Calculated properties

Formula & Space group & Functional & Result \\
\hline
SrZrTe₄ & Cmcm & r2SCAN+rVV10 & real relative permittivity (n² − k²) at 633 nm 6.2; imaginary part of the dielectric function at 633 nm 8.7 \\
MgV₄AlC₂ & P6̄m2 & DFT (r2SCAN) & real relative permittivity (n² − k²) at 633 nm 4.2; imaginary part of the dielectric function at 633 nm 18 \\
V₆PdGe & Pm3̄ & DFT (r2SCAN) & imaginary part of the dielectric function at 633 nm 32 \\
Sr₂Au₇In₂ & C2/m & DFT (r2SCAN) & real relative permittivity (n² − k²) at 633 nm -12; imaginary part of the dielectric function at 633 nm 12 \\
SrMgAuZn₂ & Imm2 & DFT (r2SCAN) & real relative permittivity (n² − k²) at 633 nm -18; imaginary part of the dielectric function at 633 nm 9.4 \\
Nb7S8 & P3m1 & DFT (r2SCAN) & real relative permittivity (n² − k²) at 633 nm 7.8; imaginary part of the dielectric function at 633 nm 16 \\
Nb₆VRh & Pm3̄ & DFT (r2SCAN) & real relative permittivity (n² − k²) at 633 nm -9.2; imaginary part of the dielectric function at 633 nm 37 \\
Zr₆CuAg & I4/mmm & DFT (r2SCAN) & real relative permittivity (n² − k²) at 633 nm -10; imaginary part of the dielectric function at 633 nm 23 \\
CaScZn₁₇ & R3m & DFT (r2SCAN) & real relative permittivity (n² − k²) at 633 nm -0.36; imaginary part of the dielectric function at 633 nm 26 \\
BaAu₃Ga₂ & Cmcm & DFT (r2SCAN) & real relative permittivity (n² − k²) at 633 nm -3.4; imaginary part of the dielectric function at 633 nm 20 \\
Ca₃Hg₂ & P4/mbm & DFT (r2SCAN) & real relative permittivity (n² − k²) at 633 nm -13; imaginary part of the dielectric function at 633 nm 8.3 \\
Sr₂Pd₅Si₃ & Ibam & DFT (r2SCAN) & real relative permittivity (n² − k²) at 633 nm -10; imaginary part of the dielectric function at 633 nm 11 \\
Y4SnBiSe2 & P2/m & r2SCAN+rVV10 & real relative permittivity (n² − k²) at 633 nm 7.0; imaginary part of the dielectric function at 633 nm 9.5 \\
Ba₂Mg₂SnSi & P4mm & DFT (r2SCAN) & real relative permittivity (n² − k²) at 633 nm 14; imaginary part of the dielectric function at 633 nm 23 \\
La₃Pd₄Ga₂ & C2/m & DFT (r2SCAN) & real relative permittivity (n² − k²) at 633 nm -5.5; imaginary part of the dielectric function at 633 nm 13 \\
La₂Pt₄AlSi₃ & P4̄m2 & DFT (r2SCAN) & real relative permittivity (n² − k²) at 633 nm -2.5; imaginary part of the dielectric function at 633 nm 10 \\